Q: What does r2SCAN meta-GGA give for KW2SbO8 (P1)?
A: The unit cell volume (12 atoms) is 187.0 Å³.

Task: estimate the DFT-LDA result for Mg4SnS3Te2 (I4mm).
Answer: unit cell volume 433.7 Å³ and number of atoms in the cell 20

Task: estimate the r2SCAN meta-GGA result for Li7Ni2N3 (P6/mmm).
Answer: unit cell volume 129.2 Å³ and number of formula units Z 1

Task: estimate the optB86b-vdW result for Ca4Bi2Te3Br2 (R-3m).
Answer: unit cell volume (hexagonal axes, 33 atoms) 1103 Å³

Task: estimate the PET-OMAD-S (machine-learned potential) result for Y2RuSi2 (P4/mbm).
Answer: unit cell volume (10 atoms) 186.1 Å³ and volume per atom 18.61 Å³

Task: estimate the N12 result for D022 VNi3.
Answer: unit cell volume 86.38 Å³ and number of atoms in the cell 8

Task: estimate the MACE-MPA-0 (machine-learned potential) result for AgHBr2 (I4/mcm).
Answer: unit cell volume 341.7 Å³, number of formula units Z 4 and volume per atom 21.36 Å³

Task: estimate the DFT (PBEsol) result for ScZrSe (P4/nmm).
Answer: unit cell volume 125.7 Å³ and number of formula units Z 2

Q: What does PET-OMat-S (machine-learned potential) give for Ge5SiN8 (F-43m)?
A: The unit cell volume (56 atoms) is 555.5 Å³.

Q: What does PET-OMat-S (machine-learned potential) give for La4PdPt3Si4 (C2)?
A: The unit cell volume (Z = 2) is 538.1 Å³.

Task: estimate the r2SCAN meta-GGA result for TaCu2 (P6/mmm).
Answer: unit cell volume 40.44 Å³ and number of atoms in the cell 3

Task: estimate the MS-B86bl result for ZrPd (P4/nmm).
Answer: unit cell volume (Z = 2) 74.53 Å³

Task: estimate the DFT (PBEsol) result for Sr4HgCdGe2 (R-3m).
Answer: unit cell volume (hexagonal axes, 24 atoms) 691.0 Å³

Q: What does PET-MAD-S 1.6 (machine-learned potential) give for GaAlN2 (P3m1)?
A: The unit cell volume (8 atoms) is 87.18 Å³.

Task: estimate the PET-MAD-S 1.6 (machine-learned potential) result for HfTi2Sb (Cmcm).
Answer: unit cell volume 312.6 Å³ and number of formula units Z 4

Q: What does r2SCAN meta-GGA give for Ca2Ni4AlSi3 (P-4m2)?
A: The unit cell volume (10 atoms) is 152.7 Å³ and the volume per atom is 15.27 Å³.

Q: What does r2SCAN meta-GGA give for Hf6GeBi2 (P-62m)?
A: The unit cell volume is 196.1 Å³, the number of formula units Z is 1 and the volume per atom is 21.79 Å³.

Q: What does MACE-MPA-0 (machine-learned potential) give for Cu8As (I4/mmm)?
A: The unit cell volume is 224.5 Å³ and the number of atoms in the cell is 18.

Task: estimate the PET-OMat-S (machine-learned potential) result for NaHg2GaS4 (Ama2).
Answer: unit cell volume (32 atoms) 814.7 Å³

Task: estimate the mBEEF result for HfCo3B (Pm-3m).
Answer: unit cell volume (Z = 1) 54.58 Å³

Q: What does SCAN+rVV10 give for CuNCO (Cmcm)?
A: The unit cell volume is 193.8 Å³ and the number of atoms in the cell is 16.

Q: What does LAK give for rock-salt barium monoselenide?
A: The unit cell volume (Z = 4) is 305.7 Å³.

Task: estimate the DFT (PBEsol) result for ZnHgSeTe (Pmm2).
Answer: unit cell volume 112.6 Å³ and number of formula units Z 1

Q: What does r2SCAN meta-GGA give for yttrium selenide fluoride (Cmcm)?
A: The unit cell volume (12 atoms) is 263.0 Å³.